Calculated properties

RhNb2H2 (space group #139)
functional: DFT (PBE)
unit cell volume (10 atoms): 107.2 Å³

BaSb2O6 (space group P-31m)
functional: r2SCAN meta-GGA
unit cell volume (Z = 1): 142.5 Å³

Ga2FeSe4 (space group #121)
functional: PET-OMat-S (machine-learned potential)
unit cell volume: 347.9 Å³
number of atoms in the cell: 14

CdZn3Mg4Te8 (space group #5)
functional: PET-MAD-S 1.6 (machine-learned potential)
unit cell volume: 1019 Å³
number of formula units Z: 2